Simulation summary

[DFT-r2SCAN] Ti8Rh7Al15(112) surface [Imm2, orthorhombic]: surface energy = 2.07 J/m2
[DFT-PBEsol] Mg3La [P63/mmc], (0001) surface, 10.5 Å film: surface energy = 0.80 J/m2
[r2SCAN+rVV10] ZnIn2SnN4(110) surface [I-4, tetragonal]: surface energy = 1.88 J/m2
[DFT-r2SCAN] ScNbGe(001) surface [P4/nmm, tetragonal]: surface energy = 1.13 J/m2
[DFT-r2SCAN] ScHf2NiCu2Al3(010) surface [Amm2, orthorhombic], 22.3 Å thick: surface energy = 2.26 J/m2
[DFT-r2SCAN] Ti9SnO20(10-1) surface [C2/m, monoclinic]: surface energy = 0.90 J/m2
[DFT-r2SCAN] Nb5Pd4P4(100) surface [I4/m, tetragonal], top layer P, then Nb and NbPd: surface energy = 1.73 J/m2
[DFT-r2SCAN] BiMg2TaO6 [R3], (01-12) surface: surface energy = 0.98 J/m2